Simulation summary

Ba7Ti2Nb4O21 (R-3m) / DFT-r2SCAN / calculated band-gap energy: 3.12 eV
Cu2SiS3 (Cmc2_1) / DFT-HSE06 / calculated band-gap energy: 2.50 eV [experimental value: Cu2SiS3 (phase not stated): band gap 2.56 eV]
Ga4SbAs3 (P-43m) / G0W0 with spin-orbit coupling / calculated band-gap energy: 0.75 eV [experimental value: GaAs0.75Sb0.25 (alloy, F-43m): band gap 1.08 eV (film, 300 K, photoemission)]
Al4Mg3C4S (R-3m) / DFT-r2SCAN / calculated band-gap energy: 2.10 eV
Tl2CuSe2O6 (C2/m) / DFT-HSE06 / calculated band-gap energy: 2.83 eV
CrLaGeO5 (C2/c) / DFT-r2SCAN / calculated band-gap energy: 2.22 eV
MoRbH2Cl8 (P-1) / DFT-HSE06 / calculated band-gap energy: 1.37 eV
Rb3VO3S (R3c) / DFT-HSE06 / calculated band-gap energy: 4.53 eV
LuNaSe2 (11-20) surface (R-3m), 8.0 Å film / DFT-HSE06 / calculated band-gap energy: 3.07 eV
SnAl2BaO6 (R-3) / DD-r2SCANH / calculated band-gap energy: 6.89 eV
HfSSe (P21/m) / evGW@r2SCAN / calculated band-gap energy: 2.00 eV
Pt6MoZn (P4/mmm) / DFT-HSE06 / calculated band-gap energy: 0.00 eV